Calculations on TaOsSb (F4̄3m) with PBEsol yield an E_f of -0.2 eV atom⁻¹.
Calculations on LaYSe2 (R-3m) with r2SCAN+rVV10 yield an E_f of -2.2 eV atom⁻¹.
Calculations on CdZn₃Se₂Te₂ (R3m) with PET-OMat-S (machine-learned potential) yield an E_f of -0.5 eV atom⁻¹.
Calculations on SrCuZn₃ (Cmcm) with r²SCAN yield an E_f of -0.2 eV atom⁻¹.
Calculations on Sr₃MnO₅ (I4/mcm) with r2SCAN+U yield an E_f of -2.7 eV atom⁻¹.
Calculations on Ca₃Sn₂ (P4₃2₁2) with r²SCAN yield an E_f of -0.7 eV atom⁻¹.
With r²SCAN, we obtain for WRu6Ga5 (Cmmm) an E_f of -0.4 eV atom⁻¹.
With PET-OMat-S (machine-learned potential), we obtain for LaZrP₂ (R3̄m) an E_f of -1.5 eV atom⁻¹.
With optB88-vdW, we obtain for Cs2SrZn2S4 (C2/m) an E_f of -1.4 eV atom⁻¹.
Calculations on LaPt₂Al₃ (C2/m) with r²SCAN yield an E_f of -1.1 eV atom⁻¹.
Calculations on Y₆BiP₂Se₃ (C2/m) with r2SCAN+rVV10 yield an E_f of -1.9 eV atom⁻¹.
Calculations on CrPd₁₅Zn₄ (P4/mmm) with r²SCAN yield an E_f of -0.3 eV atom⁻¹.